Simulation summary

monoclinic Ag₄Ba₃Sr (Pm, monoclinic) was studied in r²SCAN, where its states at the Fermi level per eV per atom of its element (Ba 5d) equals 0.91, its states at the Fermi level per eV per atom of its element (Sr 4d) equals 0.61 and its states at the Fermi level per eV per atom of its element (Ag 4d) equals 0.026.
Within r²SCAN, CoUS3 (Pnma) is found to have a states at the Fermi level per eV per atom of its element (Co 3d) of 0.32, a states at the Fermi level per eV per atom of its element (U 6d) of 0.051, a states at the Fermi level per eV per atom of its element (U 5f) of 0.56 and a states at the Fermi level per eV per atom of its element (S 3p) of 0.13.
Within r²SCAN, orthorhombic CuMgY (Pnma, orthorhombic) is found to have a states at the Fermi level per eV per atom of its element (Y 4d) of 1.12 and a states at the Fermi level per eV per atom of its element (Cu 3d) of 0.088.
tetragonal CuLa₂Ni₂ (P4/mbm, tetragonal) was studied in r²SCAN, where its states at the Fermi level per eV per atom of its element (La 5d) equals 0.99, its states at the Fermi level per eV per atom of its element (La 4f) equals 0.089, its states at the Fermi level per eV per atom of its element (Ni 3d) equals 0.40 and its states at the Fermi level per eV per atom of its element (Cu 3d) equals 0.11.